{"compound": "beta-sodium aluminate", "system": "valence-band holes", "method": "HSE06 with spin–orbit coupling", "highest power factor over relaxation time (300 K) [×10¹⁰ W/(m K² s)]": 19, "highest power factor over relaxation time (600 K) [×10¹⁰ W/(m K² s)]": 25, "highest power factor over relaxation time (900 K) [×10¹⁰ W/(m K² s)]": 26}
{"compound": "YSi3N5", "space_group": "P212121, No. 19", "system": "valence-band holes", "method": "r2SCAN with spin–orbit coupling", "highest power factor over relaxation time (300 K) [×10¹⁰ W/(m K² s)]": 10, "highest power factor over relaxation time (900 K) [×10¹⁰ W/(m K² s)]": 13}
{"compound": "Ba2AuAs", "space_group": "Fm-3m", "system": "electrons", "method": "HSE06 with spin–orbit coupling", "highest power factor over relaxation time (300 K) [×10¹⁰ W/(m K² s)]": 18, "highest power factor over relaxation time (600 K) [×10¹⁰ W/(m K² s)]": 46, "highest power factor over relaxation time (900 K) [×10¹⁰ W/(m K² s)]": 78}
{"compound": "ordered Hg0.5Zn0.5S", "space_group": "Pmn21, No. 31", "system": "free carriers (electrons)", "method": "HSE06 with spin–orbit coupling", "highest power factor over relaxation time (300 K) [×10¹⁰ W/(m K² s)]": 1.5, "highest power factor over relaxation time (600 K) [×10¹⁰ W/(m K² s)]": 4.1, "highest power factor over relaxation time (900 K) [×10¹⁰ W/(m K² s)]": 7.4}